DFT results

La(SO4)Cl (space group P21/c) by r2SCAN => r2SCAN gap without the coupling 4.86 eV
tetragonal La$_{2}$Ni$_{4}$AgAs$_{3}$ (space group P-4m2) by r2SCAN => unscreened plasma energy of free electrons 3.25 eV, least unscreened plasma energy over polarisations 1.89 eV, lowest plasmon 14.19 eV, sunlight absorbed by an opaque piece 49 %, daylight through a 10 nm film 30 %, width of hyperbolic range 0.00 eV
Pb(O2)Br2 (space group C2/m) by r²SCAN+rVV10 => electron mass within layers 20 m_e, electron density of states mass 12 m_e, effective density of conduction states at 300 K 9.9e+20 per cm³, distance to the next conduction band of its spin 0.00 eV, hole mass 3.4 m_e, hole mass within layers 2.3 m_e
Se2F (space group P1) by r2SCAN => r2SCAN gap without the coupling 1.26 eV
orthorhombic NaNbN$_{2}$ (space group Pna2$_{1}$) by r2SCAN => net magnetic moment 0.00 μB/atom
a-Ag$_{21}$Ge$_{44}$Te$_{35}$ by r²SCAN+rVV10 (remark: a learned potential made the glass; this method failed its lab check; its conductivities tend to be low) => Allen-Feldman thermal conductivity (100 K) 0.179 W/(m K), Allen-Feldman thermal conductivity (150 K) 0.189 W/(m K), Allen-Feldman thermal conductivity (200 K) 0.193 W/(m K), Allen-Feldman thermal conductivity (250 K) 0.195 W/(m K), Allen-Feldman thermal conductivity (400 K) 0.197 W/(m K), Allen-Feldman thermal conductivity (500 K) 0.197 W/(m K)
tetragonal Y$_{2}$Ir$_{3}$PdGa$_{4}$ (space group P-4m2) by r2SCAN => nearest neighbours (Ir–Ga) 2.44 Å, nearest neighbours (Pd–Ga) 2.48 Å, nearest neighbours (Y–Ir) 3.17 Å
orthorhombic Ti$_{3}$W$_{2}$MoB$_{4}$ (space group Amm2) by r2SCAN => reflectance (450 nm) 50 %, reflectance (550 nm) 54 %, reflectance (633 nm) 54 %, reflectance (650 nm) 54 %
monoclinic W$_{4}$BC (space group P2/c), biaxial ε$_{∥}$ = +0.75%, (100) plane by PBEsol => volume 12.7 Å³/atom
orthorhombic Y$_{5}$Co$_{5}$Ga (space group Cmcm) by r2SCAN => plasma frequency 1.74 eV, rms Fermi velocity 2.01 ×10⁵ m/s, resistivity times mean free path 38.0 ×10⁻¹⁶ Ω m², lowest plasma frequency 0.90 eV, highest plasma frequency 2.60 eV, resistivity times mean free path along best axis 19.0 ×10⁻¹⁶ Ω m²
tetragonal Zr$_{2}$Nb$_{5}$In (space group P4/mmm) by r2SCAN => density 8.02 g/cm³, energy above competing phases 36 meV/atom, cohesive energy 5.84 eV/atom, states at Fermi level 1.13 per eV per atom
monoclinic SrCaLaBiO$_{6}$ (space group Pc) by r2SCAN => mean electron effective mass 0.98 m_e
monoclinic CsRb$_{2}$PuI$_{8}$ (space group P2/m) by r²SCAN+U => quadrupole coupling size (Rb) 3.71 MHz, highest NQR line (Rb) 2.12 MHz
Rh6IrPt (space group P4/mmm) by r2SCAN => elastic constant (C11) 461 GPa, elastic constant (C12) 211 GPa, elastic constant (C13) 209 GPa, elastic constant (C33) 457 GPa, elastic constant (C44) 191 GPa, elastic constant (C66) 203 GPa
tetragonal Ni$_{2}$PtAl (space group P4/mmm) by r2SCAN => mean Bader charge (Ni) -0.19 e, mean Bader charge (Pt) -1.71 e, mean Bader charge (Al) 2.09 e
Ge/Hg$_{0.0625}$Zn$_{0.75}$Mg$_{0.1875}$Se heterostructure on Ge(110) by HSE06 + SOC => hole barrier from the first layer into the second 1.517 eV, calculated first layer's gap 0.716 eV, calculated second layer's gap 2.239 eV
monoclinic Li$_{3}$Cr$_{2}$TiSe$_{6}$ (space group C2/m) by HSE06 => calculated band gap 1.46 eV
orthorhombic Mg$_{3}$Co$_{2}$O$_{7}$ (space group Cmc2$_{1}$) by r²SCAN+U and HSE06 => largest shear thickness coupling k2 0.6 %, largest clamped film e31f 0.50 C/m², largest harvesting figure 1.8 GPa
Y7SbAs5 (space group Cmcm) by r²SCAN+rVV10 => plasma frequency 1.92 eV, rms Fermi velocity 3.56 ×10⁵ m/s, resistivity times mean free path 51.9 ×10⁻¹⁶ Ω m², lowest plasma frequency 1.19 eV, highest plasma frequency 2.36 eV, resistivity times mean free path along best axis 34.3 ×10⁻¹⁶ Ω m²
monoclinic Na$_{2}$GdIO$_{6}$ (space group P2$_{1}$/c) by HSE06 => calculated band gap 4.57 eV
chalcopyrite CdSiSb$_{2}$, Sb vacancy, at the chemical potential limit most favorable to the defect by r²SCAN+rVV10 with HSE06 band edges (remark: further charges may be stable) => formation energy with Fermi level in mid gap 1.43 eV
8H-zinc sulphide, biaxial ε$_{∥}$ = +1.2%, (11-20) plane by HSE06 => strain normal to the (11-20) plane -0.858 %
monoclinic CuMgInTe$_{3}$ (space group Cm) by r²SCAN+rVV10 => elastic constant (C46) -4.5 GPa
orthorhombic ZnIn$_{2}$SnN$_{4}$ (space group Pmn2$_{1}$), temperature: 300, grain: 20 by r²SCAN+rVV10 => lattice thermal conductivity in its best direction at 300 K by the Boltzmann equation in r2SCAN 49.23 W/(m K), mean lattice thermal conductivity with one isotope of each element at 300 K by the Boltzmann equation in r2SCAN 51.61 W/(m K), share of the heat-carrying phonons' scattering that is by four-phonon collisions at 300 K by the Boltzmann equation in r2SCAN 6.4 %, free path beyond which half of the heat is carried at 300 K by the Boltzmann equation in r2SCAN 205.2 nm, lattice thermal conductivity along a at 300 K by the Boltzmann equation in r2SCAN 46.15 W/(m K), lattice thermal conductivity along b at 300 K by the Boltzmann equation in r2SCAN 46.65 W/(m K)